First-principles data

Tl₃BS₃ in #11, boron vacancy defect (Vac_B) | r2SCAN with HSE06 band edges | (1+/1−) transition level above the valence band: 0.78 eV | (1+/1−) transition level below the conduction band: 0.98 eV | (1−/3−) transition level above the valence band: 1.08 eV | (1−/3−) transition level below the conduction band: 0.67 eV
CoLi7 in I4/mmm | r2SCAN meta-GGA | crystal density: 1.237 g/cc | average nearest-neighbor distance: 2.816 Å | length of lattice vector a: 4.193 Å | c-axis lattice parameter: 16.41 Å | average Li-site bond length (12 nearest neighbors): 2.964 Å
LiTiPd6 in P4/mmm | r2SCAN meta-GGA | r2SCAN square-wire resistivity ρ (w = 8 nm, T = 300 K, any SOC correction included): 39.0 μΩ-cm | electron transport relaxation time τtr at 300 K (Drude model, r2SCAN, incl. any SOC correction): 9.0 fs | resistivity due to phonon scattering at 77 K, calculated with Ziman's formula: 5.11 μΩ-cm | ωp (r2SCAN + SOC correction, if any): 4.39 eV | (1/ρ)(dρ/dT) of the phonon-limited resistivity at 300 K in r2SCAN with any SOC correction: 0.353 % per K | r2SCAN electrical resistivity anisotropy ratio (max/min, including any SOC correction): 1.25
Mn₃Ti/amorphous HfO₂ gate stack | r2SCAN with HSE06 band edges (remark: a learned potential made the glass; doubtful) | hole barrier height: 4.087 eV
Magnéli phase V₄O₇ | r2SCAN+U | single-crystal elastic constant C45: 1.7 GPa | single-crystal elastic constant C46: 5.0 GPa | single-crystal elastic constant C56: -10.1 GPa
NaMg4P3 in R-3m | AMSET without the carriers' screening of phonons (r2SCAN's bands fitted to HSE06's, with spin-orbit coupling) | POP share of the total electron scattering rate at 900 K (pure crystal): 92 % | thermoelectric power factor (PF) anisotropy ratio, best/worst axis, with electron doping optimised for the best axis (AMSET, T = 900 K): 53.0 | (S²σ)_max along the best-performing axis (n-type, T = 900 K, AMSET): 22.5 μW/(cm K²) | electrical conductivity at an electron concentration of 10¹⁹ cm⁻³ and 900 K (AMSET): 17 S/cm | AMSET carrier mobility at an n-type doping level of 10¹⁹ cm⁻³ and T = 900 K: 10 cm2/V·s
ordered BiBr₂.₅Cl₀.₅ (010) in #6 | r2SCAN+rVV10 | surface energy γ: 0.21 J/m²
Na₂GaCrF₈ in #65 | r2SCAN + SOC | spin-only magnetisation: 0.23 T
AgAlS2 in Pna21 | r2SCAN meta-GGA (remark: doubtful) | hole effective mass mh* harmonically averaged over directions: 1.049 m0
AgCuIn₂Se₄ in #82 | PET-OMAD-S (machine-learned potential) | minimum optical phonon frequency ω_min at the Γ point (imaginary modes negative): 33.69 cm^-1
Sn2O(SO4) in P-421c | r2SCAN meta-GGA | static relative permittivity: 16.7
MgSi2O5 in Cmcm, (001) surface, 9.6 Å film | HSE06 hybrid DFT | average nearest-neighbor distance: 1.681 Å | distance between the top and bottom atomic planes of the slab: 8.761 Å | minimum nearest-neighbour distance: 1.548 Å
Ba₂MnCrO₆ in #12 | r2SCAN+U | single-crystal elastic constant C46: 0.3 GPa
KNaMnO₂ in #66 | r2SCAN+U | computed minimum direct energy gap: 1.89 eV
CdCrO₄ in #63 | r2SCAN meta-GGA | bulk modulus K: 59 GPa
NiAsO₂ (100) in #13, terminated by half a layer of As, with O beneath | r2SCAN meta-GGA | mean in-plane tensile surface stress: 0.6 N/m
Nb₂RuPt in #123 | r2SCAN meta-GGA | modulus of rigidity: 93.5 GPa | elastic modulus: 249 GPa | negative ratio of transverse to axial strain: 0.33 | crystal density: 12.6 g/cc | bulk modulus of elasticity: 247 GPa | universal elastic anisotropy index: 1.1
W5Te8 in C2/m, +1.5% uniaxial strain along [001], other dimensions held | r2SCAN meta-GGA | average nearest-neighbor distance: 2.691 Å | shortest W nearest-neighbour distance: 2.651 Å | longest W–X distance (X = first-shell neighbor): 3.032 Å
Y₅C₃P in #55 | PET-MAD, harmonic, on a structure that the potential relaxed and DFT didn't | MLIP-predicted lowest ω_opt(Γ) (< 0 if imaginary): 56 cm^-1 | maximum phonon frequency at Γ from a machine-learned interatomic potential (no NAC): 544 cm^-1 | lowest vibrational wavenumber among modes that double the unit cell (machine-learned force field, negative when imaginary): 33 cm^-1 | largest imaginary phonon frequency from a machine-learning potential (given as negative, 0 if none): 0 cm^-1 | highest phonon frequency from a machine-learned interatomic potential: 544 cm^-1 | ⟨ωph⟩ (ML potential): 236 cm^-1
Ta₃Nb₂Ru in #74 | r2SCAN meta-GGA | absorption cross section per unit volume of a small sphere in water from 400 to 700 nm: 12 μm²/μm³ | absorption cross section per unit volume of a small sphere in water from 700 to 1350 nm: 4.4 μm²/μm³
NiPtCu₃ in #62 | r2SCAN meta-GGA | magnetic moment per atom: 0.10 μB per atom
BiScO4 in I41md | r2SCAN meta-GGA | static relative permittivity: 17.8
HgCd₂S₃ in #9 | a model fitted to full electron-phonon transport (PBEsol, on bands fitted to HSE06's) | n-type PF_max (averaged over directions, model fitted to full electron-phonon matrix elements): 4.7 μW/(cm K²)
In2AsP in P-4m2 | r2SCAN+rVV10 | LTC in the direction of easiest heat flow at 300 K from the phonon Boltzmann equation at the r2SCAN level: 38.68 W m⁻¹ K⁻¹